We ran PBEsol on Sr₂Y₂O₂S₃ in C2/m and found that its conventional cell volume is 392.0 Å³, its number of formula units Z is 2 and its volume per atom is 21.78 Å³.